Calculated properties

phonons alone in r2SCAN, at 300 K run on NaCl-type lanthanum monoxide finished: mean free path of electrons at 300 K in r2SCAN, with any correction for spin-orbit coupling = 2.9 nm, phonon-limited resistivity at 300 K = 32.19 μΩ cm; vs measured: resistivity = 270 μΩ cm (NaCl type, 300 K)